{"formula": "cubic NbRhGe", "sg": "F-43m", "case": "nitrogen on the germanium site", "xc": "r2SCAN with HSE06 band edges", "remark": "further charges may be stable", "unpaired electron number in the q = +1 state": 0.00, "unpaired electron number in the q = -2 state": 1}
{"formula": "tetragonal sodium tetrasulfide", "sg": "I-42d", "case": "phosphorus on the sulfur site, on the 16e position, fractional coordinates 0.12, 0.65, 0.65", "xc": "r2SCAN with HSE06 band edges", "unpaired electron number in the q = +1 state": 0.00, "unpaired electron number in the q = 0 state": 1, "unpaired electron number in the q = -1 state": 0.00}
{"formula": "β-aluminium titanate", "case": "nitrogen on the oxygen site, Wyckoff position 4c at (0, 0.24, 0.25)", "xc": "r2SCAN with HSE06 band edges", "unpaired electron number in the q = +3 state": 0.00, "unpaired electron number in the q = +2 state": 1, "unpaired electron number in the q = +1 state": 0.00, "unpaired electron number in the q = -1 state": 0.00}
{"formula": "tetragonal ordered In0.5Al0.5N", "sg": "I-42d", "case": "carbon on the nitrogen site", "xc": "r2SCAN with HSE06 band edges", "unpaired electron number in the q = +3 state": 2, "unpaired electron number in the q = +1 state": 2, "unpaired electron number in the q = 0 state": 1, "unpaired electron number in the q = -1 state": 0.00}
{"formula": "tetragonal ordered Sr0.5Ca0.5Se", "sg": "P4/nmm", "case": "calcium self-interstitial", "xc": "r2SCAN+rVV10 with HSE06 band edges", "remark": "further charges may be stable", "unpaired electron number in the q = +2 state": 0.00, "unpaired electron number in the q = +1 state": 1}
{"formula": "monoclinic ZnAu2F8", "sg": "P2_1/c", "case": "hydrogen at an interstitial site", "xc": "r2SCAN with HSE06 band edges", "unpaired electron number in the q = +1 state": 0.00, "unpaired electron number in the q = 0 state": 1}
{"formula": "monoclinic Ca2Ge3O8", "sg": "C2/m", "case": "lanthanum on the calcium site", "xc": "r2SCAN with HSE06 band edges", "unpaired electron number in the q = +1 state": 0.00, "unpaired electron number in the q = 0 state": 1, "unpaired electron number in the q = -1 state": 0.00}
{"formula": "AlTaO4", "sg": "I41md", "case": "W on Ta's site", "xc": "r2SCAN with HSE06 band edges", "unpaired electron number in the q = +1 state": 0.00, "unpaired electron number in the q = 0 state": 1}
{"formula": "B3 beryllium sulphide", "case": "lithium on the beryllium site", "xc": "r2SCAN with HSE06 band edges", "remark": "further charges may be stable", "unpaired electron number in the q = 0 state": 1, "unpaired electron number in the q = -1 state": 0.00}
{"formula": "tetragonal RbNaS", "sg": "P4/nmm", "case": "nitrogen on the sulfur site", "xc": "r2SCAN+rVV10 with HSE06 band edges", "unpaired electron number in the q = +2 state": 1, "unpaired electron number in the q = +1 state": 2, "unpaired electron number in the q = 0 state": 1, "unpaired electron number in the q = -1 state": 0.00}
{"formula": "α-zirconium tungstate", "case": "chlorine on the oxygen site, on the 4a site, fractional coordinates 0.48, 0.48, 0.48", "xc": "r2SCAN with HSE06 band edges", "remark": "further charges may be stable", "unpaired electron number in the q = +1 state": 0.00, "unpaired electron number in the q = 0 state": 1}
{"formula": "monoclinic ordered GeSe0.5S0.5", "sg": "P2_1/m", "case": "europium on the germanium site, on the 2e position, fractional coordinates 0.11, 0.25, 0.37", "xc": "r2SCAN+rVV10 with HSE06 band edges", "unpaired electron number in the q = 0 state": 7}